1. Mg3Pd3Ga2 [Cmcm]: r2SCAN energy above the convex hull 50 meV per atom, E_coh per atom 3.47 eV/atom, total DOS at the Fermi energy 0.31 per eV per atom, bare Sommerfeld coefficient 5.76 mJ/(mol K²), density 6.48 g/cm^3
2. Fe4Rh5Pt [P4/mmm, #123]: r2SCAN energy above the convex hull 41 meV per atom, E_coh per atom 5.34 eV/atom, total DOS at the Fermi energy 0.54 per eV per atom, bare Sommerfeld coefficient 12.7 mJ/(mol K²), density 11.29 g/cm^3, ΔEf with SOC -0.180 eV/atom
3. Y10In3Sn3 [P-62m, #189]: r2SCAN energy above the convex hull 0.0 meV per atom, E_coh per atom 4.35 eV/atom, total DOS at the Fermi energy 0.42 per eV per atom, bare Sommerfeld coefficient 15.7 mJ/(mol K²), density 5.66 g/cm^3, ΔEf with SOC -0.714 eV/atom
4. La2Pt4AuAl3 [P-4m2, #115]: r2SCAN energy above the convex hull 66 meV per atom, E_coh per atom 5.56 eV/atom, total DOS at the Fermi energy 0.41 per eV per atom, bare Sommerfeld coefficient 9.7 mJ/(mol K²), density 11.25 g/cm^3, ΔEf with SOC -1.069 eV/atom
5. HfPd9In2 [P4/mmm, #123]: r2SCAN energy above the convex hull 12 meV per atom, E_coh per atom 4.64 eV/atom, total DOS at the Fermi energy 0.45 per eV per atom, bare Sommerfeld coefficient 12.8 mJ/(mol K²), density 11.86 g/cm^3, ΔEf with SOC -0.633 eV/atom
6. Sc3ZrN4 [Cmmm, #65]: r2SCAN energy above the convex hull 0.0 meV per atom, E_coh per atom 6.78 eV/atom, total DOS at the Fermi energy 0.15 per eV per atom, bare Sommerfeld coefficient 2.80 mJ/(mol K²), density 5.08 g/cm^3
7. Ho5Zr3Ni16As12 [P-62m]: r2SCAN energy above the convex hull 0.0 meV per atom, total DOS at the Fermi energy 0.49 per eV per atom, bare Sommerfeld coefficient 41.8 mJ/(mol K²), density 9.02 g/cm^3
8. YNi9Cu2 [P4/mbm, #127]: r2SCAN energy above the convex hull 25 meV per atom, E_coh per atom 4.60 eV/atom, total DOS at the Fermi energy 0.56 per eV per atom, bare Sommerfeld coefficient 15.8 mJ/(mol K²), density 8.45 g/cm^3
9. MnNi12Si3 [P4/mmm, #123]: r2SCAN energy above the convex hull 14 meV per atom, E_coh per atom 4.93 eV/atom, total DOS at the Fermi energy 0.61 per eV per atom, bare Sommerfeld coefficient 23.2 mJ/(mol K²), density 8.25 g/cm^3
10. La12Fe6In [Im-3, #204]: r2SCAN energy above the convex hull 148 meV per atom, E_coh per atom 4.02 eV/atom, total DOS at the Fermi energy 0.97 per eV per atom, bare Sommerfeld coefficient 43.3 mJ/(mol K²), density 6.40 g/cm^3
11. NiAu [P4/nmm, #129]: r2SCAN energy above the convex hull 87 meV per atom, E_coh per atom 3.95 eV/atom, total DOS at the Fermi energy 0.67 per eV per atom, bare Sommerfeld coefficient 3.16 mJ/(mol K²), density 15.06 g/cm^3, ΔEf with SOC 0.076 eV/atom
12. Mg2RuSi2 [C2/m, #12]: r2SCAN energy above the convex hull 30 meV per atom, E_coh per atom 4.18 eV/atom, total DOS at the Fermi energy 0.36 per eV per atom, bare Sommerfeld coefficient 4.25 mJ/(mol K²), density 4.07 g/cm^3
13. Y2MnPd3Si4 [P-4m2, #115]: r2SCAN energy above the convex hull 0.0 meV per atom, E_coh per atom 5.14 eV/atom, total DOS at the Fermi energy 0.40 per eV per atom, bare Sommerfeld coefficient 9.5 mJ/(mol K²), density 6.50 g/cm^3
14. Ti3WIr2 [Cmmm, #65]: r2SCAN energy above the convex hull 0.0 meV per atom, E_coh per atom 6.78 eV/atom, total DOS at the Fermi energy 0.34 per eV per atom, bare Sommerfeld coefficient 4.86 mJ/(mol K²), density 13.1 g/cm^3, ΔEf with SOC -0.728 eV/atom
15. Ca4CoSn8 [Pmm2, #25]: r2SCAN energy above the convex hull 106 meV per atom, E_coh per atom 3.41 eV/atom, total DOS at the Fermi energy 0.50 per eV per atom, bare Sommerfeld coefficient 15.3 mJ/(mol K²), density 5.72 g/cm^3, ΔEf with SOC -0.400 eV/atom
16. HfRhGa2 [Cmcm, #63]: r2SCAN energy above the convex hull 34 meV per atom, E_coh per atom 5.09 eV/atom, total DOS at the Fermi energy 0.39 per eV per atom, bare Sommerfeld coefficient 3.68 mJ/(mol K²), density 10.81 g/cm^3, ΔEf with SOC -0.721 eV/atom